Simulation summary

RbMg₈Se₈Br (#44) by r2SCANh → calculated smallest valence-to-conduction band separation at the same k-point 3.58 eV, ρ 3.23 g/cc, energy above the convex hull of competing phases 72 meV atom⁻¹
antifluorite Mg₂Sn, (001) biaxial strain, ε∥ = +3%, ε⊥ = 0 by PBEsol → mean NN distance 2.980 angstrom, shortest Sn nearest-neighbour distance 2.980 angstrom, distance from tin to the furthest atom in its first coordination sphere 2.980 angstrom
SbF₃ (#15) by the Bethe-Salpeter equation (on r2SCAN's bands) → lowest singlet exciton binding energy from the Bethe–Salpeter equation 1.539 eV, energy of the first bright exciton relative to the lowest singlet exciton 0.000 meV, total oscillator strength f_tot of the first bright exciton 7.63 per nm³, lowest bright exciton oscillator strength for optimally polarised light 22.9 per nm³, singlet–triplet exchange splitting of the lowest exciton 1063.7 meV
Tm₂Te₃ (#166), NM calculation by r2SCAN+rVV10 → volume per atom 33.1 Å³ per atom
TlBiTe2 (R-3m) by PET-OMAD-S (machine-learned potential) → modulus of rigidity (Hill average) 17.54 GPa, aggregate Young's modulus Y (VRH) 44.41 GPa, elastic modulus C11 60.57 GPa, elastic modulus C12 18.90 GPa, elastic modulus C13 22.96 GPa, elastic modulus C33 39.05 GPa
TiTaCu₂ (#225) by EAM (force field) (remark: without LO-TO splitting) → top zone-centre optical mode 258 1/cm
NaSnSb (#186) by r2SCAN+rVV10 → formation energy per atom -0.26 eV/atom
Na₂VTeO₆ (#14) by r2SCAN → ρ 4.98 g/cc, energy above the convex hull of competing phases 102 meV atom⁻¹, cohesion energy 4.47 eV/atom
Ba2PbSnO6 (P4/mmm) by MACE-MPA-0 (machine-learned potential) → lowest zone-center optical phonon frequency (negative if imaginary) -69.37 1/cm
ZnIn2ZrS5 (P3m1) by r2SCAN+rVV10 → formation energy per atom -1.06 eV/atom
ordered In₀.₅Al₀.₅Sb (#156), (0001) biaxial strain, ε∥ = -1.5%, ε⊥ = 0 by LDA → CBM effective mass 0.04 m0
LiCaAgC₄ (#8) by r2SCAN → total magnetic moment per atom 0.00 μB/atom
BaPtSi (#198) by r2SCAN, from the Fermi surface → average plasma frequency ωp 2.48 eV
Sc₂GaC₂ (#139) by PET-OMAD-S (machine-learned potential) (remark: without LO-TO splitting) → top zone-centre optical mode 687 1/cm
ordered Mg₀.₇₅Zn₀.₂₅Te (#215) by PET-OMAD-S (machine-learned potential) → volume per atom 32.0 Å³ per atom
face-centered cubic Au by PET-OMAD-S (machine-learned potential) → modulus of rigidity (Hill average) 17.57 GPa, aggregate Young's modulus Y (VRH) 50.86 GPa, elastic modulus C11 176.6 GPa, elastic modulus C12 152.9 GPa, elastic modulus C44 22.94 GPa, Hill-averaged Poisson ratio 0.447 [measured: shear modulus = 28 GPa (fcc, 293 K), Young's modulus = 80 GPa, C11 = 196 GPa (single crystal), C12 = 157 GPa (fcc, single crystal, 298 K), C44 = 42 GPa (fcc), Poisson's ratio = 0.44 (293 K)]
Ca₂Ru₃Rh₃B₄ (#191) by r2SCAN → volume per atom 13.1 Å³ per atom
Gd6Mg2Zn (P-62m) by PBE → ρ 6.67 g/cc, energy above the convex hull of competing phases 62 meV atom⁻¹, cohesion energy 2.97 eV/atom, electronic density of states at the Fermi level N(EF) 1.39 per eV per atom
ordered W₀.₅Mo₀.₅O₃ (#6), 2D sheet, layer count 1 by vdW-DF → cleavage energy 0.36 J m-2
Pb₂Ti₄O₉F₂ (#12) by r2SCAN → ρ 6.18 g/cc, energy above the convex hull of competing phases -4 meV atom⁻¹, cohesion energy 6.01 eV/atom
BaHgSiTe₄ (#82) by r2SCAN+rVV10 → ρ 5.86 g/cc, energy above the convex hull of competing phases 17 meV atom⁻¹, cohesion energy 3.25 eV/atom
Pa3P4 (I-43d) by PBEsol, Reuss's bound at 300 K → BR (300 K, PBEsol) 137.3 GPa
Pb₂La₂O₇ (#227) by r2SCAN → calculated smallest valence-to-conduction band separation at the same k-point 1.43 eV
TlPbSCl (#36) by r2SCAN (remark: without LO-TO splitting) → top zone-centre optical mode 210 1/cm
RhSn (#14) by r2SCAN → formation energy per atom -0.43 eV/atom
rock-salt PbTe, (001) biaxial strain, ε∥ = +2.25%, ε⊥ = 0 by PBEsol → E_strained − E_unstrained 12.56 meV atom⁻¹, ⟨σ∥⟩ (tension positive) 2.516 GPa
Ag₂CuAl (#156) by LDA → mean density of states in a window of roughly ±0.2 eV centred on EF 0.284 states/eV per atom, Fermi velocity averaged over the Fermi surface 8.629 10⁵ m/s
YMgCu₄ (#216) by r2SCAN → calculated band gap 0.00 eV
Lu₂YON₂(130) surface (#71) by PBE → work function 2.00 eV
MoO3-II (P21/m) by PBEsol (remark: doubtful) → harmonic mean of the directional hole effective masses 1.728 m0
LiAu₂Al₂ (#164) by phonons alone in PBEsol, at 300 K → electron MFP at 300 K 19.3 nm
BaHgCrF₄ (#66) by r2SCAN+U → total magnetic moment per atom 0.00 μB/atom